First-principles data

Within BLYP, orthorhombic Sc6CrIr5 [Immm] (remark: another spin order may be lower) is found to have a magnetic moment of 3.16 μB per formula unit. monoclinic Sc2CoAgSn2 [P21/m] was studied in r2SCAN+rVV10 (remark: the magnetic order is undecided), where its magnetic moment equals 0.00 μB per formula unit. Within r2SCAN, monoclinic Mg3ZrO5 [P21/c] is found to have a magnetic moment of 0.00 μB per formula unit. trigonal CuTiF6 [P-31c] was studied in PBEsol (remark: another spin order may be lower), where its magnetic moment equals 1.00 μB per formula unit.